TiScSbO₆ (space group P-31c, no. 163) by r²SCAN => average vibrational frequency of the scandium atoms 239 cm^-1, average vibrational frequency of the titanium atoms 302 cm^-1, average vibrational frequency of the antimony atoms 232 cm^-1, average vibrational frequency of the oxygen atoms 457 cm^-1